Ag5Al3 (R3m, no. 160), Li at the Ag position (Li(Ag)) (site 4 of 5), 1 in every 20 substituted | PBEsol | substitution energy: -0.4 eV
CaCuAl (P31m), Zn substituting for Al, 1 in 9 | MACE-MPA-0 (machine-learned potential) | substitution energy: 0.2 eV
Föppl-structure lithium peroxide, Cr at the Li position (Cr(Li)) (site 1 of 2), 1 in every 36 substituted | r2SCAN+rVV10 | substitution energy: 1.4 eV
orthorhombic perovskite lanthanum gallate, Cd at the Ga position (Cd(Ga)), 1 in every 8 substituted | HSE06 | substitution energy: 5.1 eV
zinc-blende gallium(III) arsenide (F-43m, no. 216), Te at the Ga position (Te(Ga)), 1 in every 27 substituted | r2SCAN (remark: doubtful) | substitution energy: 3.7 eV
ScGaAl4N6 (P3m1, no. 156), P at the N position (P(N)) (site 2 of 6), 1 in every 24 substituted | LDA (remark: doubtful: it includes the strain energy of another functional's geometry) | substitution energy: 4.4 eV
MoSCl3 (P-1), Se substituting for Cl (site 2 of 3), 1 in 24 | r2SCAN+rVV10 (remark: doubtful: it includes the strain energy of another functional's geometry) | substitution energy: 1.3 eV
Y8GeTe3Se3 (R-3m), I substituting for Te, 1 in 6 | optPBE-vdW (remark: doubtful: it includes the strain energy of another functional's geometry) | substitution energy: 0.9 eV